Simulation summary

Crystal, Symmetry, Theory, Result
BeZn2S3, "P3m1, no. 156", DFT (PBEsol), volume of the conventional unit cell (6 atoms) 105.3 Å³
LaLuGe, "P4/nmm, no. 129", r2SCAN+rVV10, unit cell volume 162.4 Å³; number of atoms in the cell 6
MgB, "P63/mmc, no. 194", DFT (r2SCAN), unit-cell volume (Z = 4) 101.0 Å³
Ba2ZrTiO6, "Fm-3m, no. 225", hybrid DFT (HSE06), cell volume 543.6 Å³; number of formula units Z 4